WC gives cubic ZnSe (+1.2% shear strain between [110] and [001]) an energy relative to the unstrained cell of 0.255 meV/atom and a shear stress of 0.387 GPa.

PET-OMAD-S (machine-learned potential) predicts that scandium zinc silicide (Sc3Zn4Si4) (Immm, #71) (-3.6% uniaxial strain along [010]) has an energy relative to the unstrained cell of 6.441 meV/atom and a uniaxial stress, positive in tension of -3.590 GPa.